DFT results

Hf2ZrS6 in P-31m / HSE06+D3(BJ) (remark: doubtful: it includes the strain energy of another functional's geometry) / ΔE_mix vs. P-3m1 HfS2 and P-3m1 ZrS2: 0.628 meV/atom